Computed values

Formula, Symmetry, Functional, Result
RbAu5, P6/mmm, r²SCAN, unit cell volume 131.6 Å³; number of atoms in the cell 6; volume per atom 21.94 Å³
Sn3Al2V, "C222_1, #20", PBE, unit cell volume 528.7 Å³; number of formula units Z 4; volume per atom 22.03 Å³
Ag2LiCs3Te3, "Cmcm, #63", r2SCAN+rVV10, unit cell volume 1320 Å³; number of atoms in the cell 36
SnSbSe2Cl, "Pnma, #62", r2SCAN+rVV10, unit cell volume 588.0 Å³; number of formula units Z 4